Crystal, Symmetry, Method, Remark, Result
La2MgRuO6, R-3, DFT-r2SCAN, -, magnetic moment 2.0 μB per formula unit
D8₈ Mn5Si3, -, DFT-r2SCAN, -, total spin moment per formula unit 14.02 μB
ScHf2TaCo4Sb4, P-42m, DFT-r2SCAN, -, magnetic moment 0.00 μB/formula unit
Sr8Cr7MoO32, P1, DFT-r2SCAN, -, magnetic moment 0.00 μB/formula unit
Ag2AlBSe4, I-4, r2SCANh, -, total magnetic moment per formula unit 0.00 μB
Ir2CoPt, P4mm, vdW-DF2, doubtful; other calculations of this phase find no net moment, magnetic moment 1.15 μB/formula unit
CsAgRuCl6, C2, r2SCAN+rVV10, -, total spin moment per formula unit 0.00 μB
ScNb2Co5B2, Cmmm, DFT-PBE, -, total spin moment per formula unit 0.00 μB
TlInS2-II, R-3m, r2SCAN+rVV10, -, net magnetic moment 0.00 μB per formula unit
YSc2S4, Cmcm, DFT-r2SCAN, -, total magnetic moment per formula unit 0.00 Bohr magnetons
GdOCl, P4/nmm, DD-RSH-CAM, other calculations of this phase find no net moment, magnetic moment 7.00 μB per formula unit
RhIn3, P4_2/mnm, DFT-r2SCAN, -, total magnetic moment per formula unit 0.00 μB
HfVRhAl, F-43m, DFT-PBE, -, total magnetic moment 3.0 μB/formula unit
anti-PbCl2-type Cs2Se, -, r2SCAN+rVV10, -, net moment per formula unit 0.00 μB
TiMo4RuAs4, P4/m, DFT-r2SCAN, -, net moment per formula unit 2.87 μB
Ni4CoAu2In3, Pm, DFT-r2SCAN, another spin order may be lower, total spin moment 2.13 μB/formula unit
Cu3Au-type MnPt3, -, DFT-PBE, -, magnetic moment 4.20 μB per formula unit
CaNdNi2, P3m1, DFT-r2SCAN, 4f moments left out, net magnetic moment 0.00 μB per formula unit
ZrO(NO3)2, Pc, r2SCAN+rVV10, -, magnetic moment 0.00 μB per formula unit
Mn3Pd3Pt2Ni2, P4mm, TM, another spin order may be lower, magnetic moment 13.38 μB per formula unit
Y2RhGa3, Cm, r2SCAN+rVV10, -, magnetic moment per formula unit 0.00 μB
TaSiTe, P4/nmm, DFT-PBEsol, -, total magnetic moment 0.00 μB/formula unit
RuCo3Ag, R3m, BEEF-vdW, another spin order may be lower, total magnetization 5.17 μB per formula unit
K2UGeTe4, P2/m, r2SCAN+rVV10, -, magnetic moment 0.00 μB/formula unit
CoMoSi4, Cmmm, revPBE, another spin order may be lower, total spin moment 0.68 μB/formula unit
Fe3Al4, I4/mmm, DFT-PBEsol, -, total magnetic moment per formula unit 3.14 Bohr magnetons
As2SeS, Pc, rev-vdW-DF2, -, total magnetic moment per formula unit 0.00 μB
Li3LaAt6, C2/m, r2SCAN+rVV10, -, total spin moment per formula unit 0.00 μB
KNaSmNbO5, P4/nmm, DFT-HSE06, other calculations of this phase find no net moment, total spin moment per formula unit 5.00 μB
MnNiCu2Al2, P4/mmm, DFT-r2SCAN, -, magnetic moment per formula unit 0.00 μB
LaNiO2, P4/mmm, DFT-r2SCAN, -, magnetic moment 0.00 μB/formula unit
PbZrO4, P2/c, DFT-PBEsol, -, magnetic moment 0.00 μB/formula unit